Simulation summary

HSE06 predicts that Ge$_{2}$SiSn$_{3}$ (I$\bar{4}$m2) has a volume of the unit cell of 338.2 Å³, a number of formula units Z of 2 and a volume per atom of 28.18 Å³.

PBEsol gives GaInS$_{2}$Se (Cm) a volume of the unit cell of 242.9 Å³ and a number of formula units Z of 2.

r²SCANh gives CdMnTe$_{2}$ (R3m) a volume of the unit cell (hexagonal axes) of 402.4 Å³, a number of formula units Z of 3 and a volume per atom of 33.53 Å³.

PBEsol gives In4As3P (Pm-3m) a volume of the unit cell of 176.2 Å³, a number of atoms in the cell of 8 and a volume per atom of 22.02 Å³.